DFT results

- CrIrSe (chromium iridium selenide) [Cmcm]: rVV10 unit cell volume 220.9 Å³, number of atoms in the cell 12
- Pd3AgTe [P21/m]: r²SCAN unit cell volume (Z = 2) 171.7 Å³